hexagonal BiAlMnSc$_{2}$ [#187] was studied in r2SCAN+rVV10, where its net magnetic moment equals 0.00 μB per atom. monoclinic BaCs$_{2}$P$_{2}$O$_{7}$ [#14] was studied in r²SCAN, where its electron density of states mass equals 0.49 m_e, its effective density of conduction states at 300 K equals 8.6e+18 per cm³, its distance to the next conduction band equals 0.76 eV, its hole mass equals 13 m_e, its hole density of states mass equals 8.5 m_e and its effective density of valence states at 300 K equals 6.2e+20 per cm³. tetragonal NbRuO$_{5}$ [#129] was studied in r2SCAN+rVV10 (remark: the magnetic order is undecided), where its largest atomic moment equals 0.35 μB, its magnetisation equals 0.11 T, its size of the spin polarisation at Fermi level equals 73 % and its lead of parallel spins over the best other order equals 1 meV per magnetic atom. Within r2SCAN+rVV10, triclinic C$_{15}$H$_{11}$NO$_{4}$ [#2] is found to have an energy above hull of 184 meV/atom, a cohesive energy of 5.36 eV/atom and a density of 1.56 g/cm³. Within PBEsol with spin–orbit coupling, alpha-Pt$_{2}$Si is found to have a phonon energy below which half of the resistivity at 77 K lies of 9.3 meV. Within r²SCAN, tetragonal AgRhYCa [#99] is found to have a colour CIELAB (L*) of 79, a colour CIELAB (a*) of 3, a colour CIELAB (b*) of 12 and a colour CIELAB (C*) of 12. Within r²SCAN, orthorhombic AlAgMg$_{2}$ [#47] is found to have a plasma frequency of 7.67 eV, a rms Fermi velocity of 11.5 ×10⁵ m/s, a resistivity times mean free path of 10.0 ×10⁻¹⁶ Ω m², a lowest plasma frequency of 7.23 eV, a highest plasma frequency of 8.46 eV and a resistivity times mean free path along best axis of 8.34 ×10⁻¹⁶ Ω m². Within r²SCAN, monoclinic CsRuS$_{2}$O$_{8}$ [#12] is found to have a mean Bader basin volume (Cs) of 36.0 Å³, a mean Bader basin volume (Ru) of 12.0 Å³, a mean Bader basin volume (S) of 3.6 Å³ and a mean Bader basin volume (O) of 15.0 Å³. Within HSE06 with spin–orbit coupling, holes in monoclinic CdCu$_{2}$GeSe$_{2}$S$_{2}$ [#5] is found to have a highest power factor over relaxation time (with a coefficient of at least 100 microvolt per K, 300 K) of 12 ×10¹⁰ W/(m K² s). rhombohedral AmNaS$_{2}$ [#166] was studied in r²SCAN, where its reflectance (450 nm) equals 21 %, its reflectance (550 nm) equals 24 %, its reflectance (633 nm) equals 21 % and its reflectance (650 nm) equals 20 %. monoclinic Au$_{2}$Pt [#12] (-1.2% strain applied along the [100] axis) was studied in r²SCAN, where its density of states within about 0.2 eV of the Fermi level equals 0.489 states/eV per atom and its uniaxial stress, positive in tension equals -0.469 GPa. rhombohedral ScAg$_{3}$Cl$_{6}$ [#148] was studied in MACE-MPA-0 (machine-learned potential), where its volume equals 24.8 Å³ per atom. monoclinic VSbS$_{2}$ [#15] was studied in r²SCAN, where its quadrupole coupling size (Sb) equals 346 MHz, its highest NQR line (Sb) equals 104 MHz, its field gradient Vzz (S) equals 5.59 ×10²¹ V/m², its field gradient's asymmetry (S) equals 0.19, its quadrupole coupling size (S) equals 9.38 MHz and its highest NQR line (S) equals 4.72 MHz. Experiment gives SiO2 (amorphous) a surface ionisation energy of 9.4 eV. hexagonal SiO$_{2}$ (10$\bar{1}$0) [#182] (terminated by half a plane of O, with Si$_{2}$O beneath, from the bulk band edges) was studied in HSE, where its surface ionization energy equals 9.39 eV. Within r²SCAN, monoclinic IrSm$_{3}$O$_{7}$ [#6] is found to have a volume of 13.6 Å³ per atom. gamma-Zn$_{11}$Pt$_{2}$ was studied in r²SCAN, where its electrons per atom (filled shells, Pt 5d) equals 9.4, its band centre from the Fermi level (filled shells, Pt 5d) equals -4.35 eV, its electrons per atom (filled shells, Zn 3d) equals 10 and its band centre from the Fermi level (filled shells, Zn 3d) equals -8.17 eV.